Computed values

MoMn<sub>3</sub>Pd<sub>12</sub> (space group P4/mmm), at 3 GPa; PBEsol; mean atomic volume 14.2 Å3/atom
Pb<sub>4</sub>Zn<sub>2</sub>S<sub>3</sub>Se<sub>3</sub> (space group P3m1); PBEsol; m<sub>h</sub>* (harmonic average over directions) 0.668 m_e
Mg<sub>4</sub>NiRh (space group Cmmm); LDA; computed electronic band gap 0.00 eV
Zr<sub>4</sub>AgC<sub>3</sub> (space group P6<sub>3</sub>/mmc); r2SCAN; average net Bader charge per Zr atom 1.82 e; average net Bader charge per Ag atom -1.03 e; average net Bader charge per C atom -2.08 e
SrRhCuSb<sub>2</sub> (space group P4/nmm); r2SCAN; incompressibility 82 GPa
thallium tetrafluoroberyllate (space group Pnma), electrons; HSE06 + SOC; maximum S²σ/τ at 300 K 8.2 ×10¹⁰ W/(m K² s); maximum S²σ/τ at 600 K 23 ×10¹⁰ W/(m K² s); maximum S²σ/τ at 900 K 34 ×10¹⁰ W/(m K² s)
Ba<sub>2</sub>Ag<sub>2</sub>O<sub>5</sub> (space group P4<sub>2</sub>/m); r2SCAN (remark: the magnetic order is undecided); maximum local moment m<sub>max</sub> 0.33 μB; spontaneous magnetization 0.01 T; modulus of the electron spin polarization P(E<sub>F</sub>) 33 %; E(lowest non-FM order) − E(FM) 1 meV per magnetic atom
LaCu2Zn2 (space group I4/mmm), +1% biaxial strain in the (110) plane; HSE06; density of states within about 0.2 eV of the Fermi energy 0.509 states/eV per atom; strain energy per atom -0.086 meV/atom; mean in-plane stress σ<sub>∥</sub> (positive = tensile) 0.305 GPa
Y<sub>4</sub>Al<sub>4</sub>O<sub>11</sub> (space group P1); r2SCAN+rVV10; incompressibility 190 GPa
rubidium tetrafluoroaurate(III) (space group P4/mmm); SG4; ΔH<sub>f</sub> -1.55 eV/atom
Ta5Ge (space group P2/m); r2SCAN; ΔH<sub>f</sub> -0.15 eV/atom
Ba<sub>6</sub>ThO<sub>8</sub>(100) slab (space group Fm-3m); r2SCAN; surface energy γ 0.48 J/m^2
LaSn<sub>3</sub>S<sub>6</sub> (space group P2<sub>1</sub>/m); HSE06; computed E<sub>gap</sub> with SO coupling 0.00 eV
amorphous Si81Sr19 oxynitride with 56% N; r2SCAN with HSE06's shift (remark: a learned potential made the glass); computed Tauc gap 4.738 eV; refractive index (633 nm) 1.819
AuCd<sub>2</sub>GaTe<sub>4</sub> (space group I-42m); HSE06; softest optical mode frequency at q = 0 (negative if unstable) 27.27 cm^-1
ZrNiPdAl (space group P6<sub>3</sub>mc); r2SCAN; mean atomic volume 15.8 Å3/atom